DFT results

- tetragonal ZnPtSc (space group I4mm): DFT (r2SCAN) volume of the conventional unit cell (6 atoms) 99.59 Å³
- orthorhombic Ga8Tc3Pa3 (space group Immm): DFT (r2SCAN) volume of the conventional unit cell (Z = 2) 507.1 Å³
- orthorhombic lanthanum scandium oxide (space group Pnma): DFT (r2SCAN) volume of the conventional unit cell 266.4 Å³, number of formula units Z 4
- orthorhombic In2O (diindium monoxide) (space group Imma): DFT (PBEsol) volume of the conventional unit cell (Z = 4) 228.0 Å³, volume per atom 19.00 Å³
- hexagonal GaMo2Ti2C3 (space group P63/mmc): DFT (r2SCAN) volume of the conventional unit cell 185.0 Å³, number of formula units Z 2, volume per atom 11.56 Å³
- Tl2CrMnCl6 (space group P4/mmm): DFT (PBE) volume of the conventional unit cell 252.7 Å³, number of atoms in the cell 10, volume per atom 25.27 Å³
- cubic PtSi (platinum monosilicide) (space group F-43m): rVV10 volume of the conventional unit cell (Z = 4) 164.4 Å³, volume per atom 20.55 Å³
- NaAuTe (space group P63/mmc): HSE06+D3 volume of the conventional unit cell (6 atoms) 142.0 Å³
- monoclinic Pt4Zr3Sb4 (space group Pc): DFT (r2SCAN) volume of the conventional unit cell (22 atoms) 509.7 Å³
- orthorhombic CrHg2Ge2 (space group Imm2): DFT (PBEsol) volume of the conventional unit cell (Z = 2) 212.6 Å³
- tetragonal PbNaKN2 (space group P-4m2): DFT (PBE) volume of the conventional unit cell (5 atoms) 108.4 Å³
- Y2MgNi2 (space group P4/mbm): r2SCAN+rVV10 volume of the conventional unit cell (10 atoms) 199.7 Å³, volume per atom 19.97 Å³
- orthorhombic Os5Mn2B4 (space group Pbam): DFT (PBE) volume of the conventional unit cell 250.6 Å³, number of atoms in the cell 22
- rhombohedral TaZr (space group R-3m): EAM (force field) volume of the conventional unit cell (hexagonal axes, 6 atoms) 123.6 Å³, volume per atom 20.61 Å³
- trigonal Co2MgO3 (space group P3m1): LDA+U (remark: not the ground state) volume of the conventional unit cell 69.36 Å³, number of atoms in the cell 6
- monoclinic URb5O5 (space group C2/m): r2SCAN+U volume of the conventional unit cell (Z = 2) 617.5 Å³
- tetragonal AuReTaTi (space group P4/nmm): DFT (PBEsol) volume of the conventional unit cell (Z = 2) 127.9 Å³
- trigonal Ga3PSb2 (space group P3m1): DFT (PBEsol) volume of the conventional unit cell 153.8 Å³, number of formula units Z 1
- orthorhombic Cu2BaS2 (space group Pnma): DFT (PBEsol) volume of the conventional unit cell 368.3 Å³, number of formula units Z 4, volume per atom 18.42 Å³
- zabuyelite (dilithium carbonate): r2SCAN+D4 volume of the conventional unit cell (Z = 4) 228.7 Å³
- orthorhombic Ni4Co2FeMn (space group Pmm2): DFT (r2SCAN) volume of the conventional unit cell (Z = 1) 88.98 Å³, volume per atom 11.12 Å³
- rhombohedral Cd2SeTe (space group R-3m): DFT (PBEsol) volume of the conventional unit cell (hexagonal axes) 296.2 Å³, number of atoms in the cell 12
- orthorhombic Sc3Y2N5 (space group Immm): DFT (PBEsol) volume of the conventional unit cell (20 atoms) 249.3 Å³
- TaMo5 (space group Cmmm): EAM (force field) volume of the conventional unit cell 191.1 Å³, number of atoms in the cell 12
- trigonal Zn5CdS5Se (space group P3m1): hybrid DFT (HSE06) volume of the conventional unit cell 256.4 Å³, number of formula units Z 1
- tetragonal ULi4O5 (space group I4/m): SOGGA11 volume of the conventional unit cell (20 atoms) 185.8 Å³, volume per atom 9.290 Å³
- monoclinic Ga2AlP2Sb (space group Cm): DFT (r2SCAN) volume of the conventional unit cell 275.0 Å³, number of atoms in the cell 12, volume per atom 22.92 Å³
- monoclinic indium orthovanadate (space group C2/m): DFT (PBEsol) volume of the conventional unit cell (Z = 8) 663.0 Å³
- Zr3Ag2PdAl3 (space group P-62m): DFT (r2SCAN) volume of the conventional unit cell 164.9 Å³, number of formula units Z 1
- monoclinic Ru3Ca2O8 (space group C2/m): MACE-MPA-0 (machine-learned potential) volume of the conventional unit cell 333.1 Å³, number of atoms in the cell 26, volume per atom 12.81 Å³
- CoTiF6 (space group Fm-3m): PET-OMat-S (machine-learned potential) (remark: not the ground state) volume of the conventional unit cell 484.1 Å³, number of formula units Z 4
- BPO4 (space group P42/m): r2SCAN+rVV10 volume of the conventional unit cell (24 atoms) 247.9 Å³